Computed values

## La2Fe5Co9Zn3 [R3m]
r²SCAN results
mass density: 8.00 g cm⁻³
formation energy with respect to competing phases: 174 meV per atom
cohesion energy: 4.16 eV/atom
density of states at the Fermi level: 0.63 per eV per atom

## InGaBP3 [Imm2, #44]
r²SCAN results
conduction-band effective mass: 0.34 m0

## Sc5Rh3S12 [P-1, #2]
r²SCAN results
magnetic moment: 0.00 μ_B/atom

## Li15Cu8Si8 [F-43m, #216]
r²SCAN results
minimum ħω_p over polarizations: 6.44 eV
solar absorptance of a flat surface: 22 %
negative of the ratio of the real to the imaginary part of the permittivity at 532 nm: 2.96
reflectance (532 nm): 75 %
visible light transmission (VLT) at 10 nm film thickness: 82 %
532 nm reflectivity contrast between light polarizations: 0 points

## K2Au5P2 [R-3m, #166]
r²SCAN results
magnetic moment: 0.00 μ_B/atom

## BiCrO4 [I41/a]
r2SCAN+U results
mass density: 7.13 g cm⁻³
formation energy with respect to competing phases: 62 meV per atom
density of states at the Fermi level: 0.06 per eV per atom

## WMoS4 [R3m, #160], vanadium dopant on a Mo site, on 1 of 4 sublattice sites
PET-OMAD-S+D3(BJ) (machine-learned potential) results
energy of substitution: -0.26 eV

## Fe2Co4InAl [R-3m, #166], ε_biax = +3.6% in the (0001) plane
SevenNet-l3i5 (machine-learned potential) results
E_strain: 33.58 meV per atom
average in-plane stress (σ_xx + σ_yy)/2 (tensile > 0): 11.41 GPa

## Ti3Ru4As [P4/mmm, #123]
r²SCAN results
mass density: 9.15 g cm⁻³
cohesion energy: 5.94 eV/atom
density of states at the Fermi level: 0.59 per eV per atom

## Fe5(PO4)3(OH) [P21]
r2SCAN+U results
remark: the magnetic order is undecided
magnetic moment: 0.18 μ_B/atom

## Ta5Mo2Re [P4mm]
r²SCAN results
mass density: 15.82 g cm⁻³
cohesion energy: 7.59 eV/atom
density of states at the Fermi level: 0.68 per eV per atom

## PbHfO4 [Pca21], temperature: 300
Boltzmann equation in PET-MAD, on a structure that the potential relaxed and DFT didn't results
coherence (tunnelling) conductivity normalised to total κ_L at 300 K (BTE, MLIP force constants): 5 %
τ_4ph⁻¹/τ_tot⁻¹ for heat-carrying phonons at T = 300 K (machine-learned potential, Boltzmann equation): 3 %
phonon mean free path at which the normalized cumulative κ_L reaches 0.5 (BTE with an MLFF, T = 300 K): 55.0 nm

## Ba2GdWO6 [Fm-3m, #225]
r²SCAN results
shear modulus G: 70 GPa
E-modulus: 182 GPa

## Tl2InReO6 [Fm-3m]
HSE06 results
calculated lowest direct bandgap: 2.44 eV

## 2H-SnS2
PBE+D3(BJ) results
m_h* (harmonic average over directions): 0.661 m0
shear modulus (VRH average): 23.48 GPa
Young's modulus (Voigt–Reuss–Hill average): 58.04 GPa
C11: 127.0 GPa
C12: 33.15 GPa

## Nb [Im-3m]
PBE results
DOS near E_F (about ±0.4 eV): 1.394 states/eV per atom

## Al2BAs3 [P3m1], on the lattice of Al2BP3
PBEsol results
calculated bandgap energy: 0.40 eV

## Cu5Fe3Cr2S10 [P1]
r²SCAN results
largest atom-resolved magnetic moment: 3.35 μ_B
μ_0M: 0.00 T
energy of the lowest non-ferromagnetic order relative to the ferromagnetic state: -209 meV per magnetic atom

## BaGd2F8 [C2/m, #12]
r²SCAN results
atomic volume: 14.5 Å^3/atom

## NaGeP [R3m]
r²SCAN results
magnetic moment: 0.00 μ_B/atom

## PrThSbSe [R3m, #160]
r2SCAN+rVV10 results
shear modulus G: 35 GPa
E-modulus: 91 GPa

## IrO2Cl [Cmcm]
r2SCAN, for the best-conducting or the mean polarisation results
energy ħω_pl of the lowest plasma resonance (highest-conductivity or mean polarisation): 4.41 eV

## L12 TiIr3 [Pm-3m, #221]
PBEsol with the coupling to phonons results
Sommerfeld coefficient: 9.78 mJ/(mol K²)

## KCu3Te2 [C2/m, #12], element: Cu, temperature: 600, vacancies: 4
PET-MAD corrected by r2SCAN+rVV10, by classical dynamics results
log10 Cu self-diffusivity (or upper limit) in MD simulations with a DFT-corrected force field at T = 600 K and 4% Cu-site vacancy concentration: -6.69 cm²/s
log₁₀ Cu-ion conductivity (or upper bound) at 600 K with 4% Cu vacancies from MD with a DFT-corrected potential: -1.64 S/cm